{"formula": "PaCoI6", "sg": "P-31m, no. 162", "xc": "r2SCAN+U+rVV10", "volume of the unit cell [Å³]": 306.9, "number of formula units Z": 1}
{"formula": "Pt3S2O2", "sg": "P4232, no. 208", "xc": "PBEsol", "unit cell volume [Å³]": 226.3, "number of formula units Z": 2}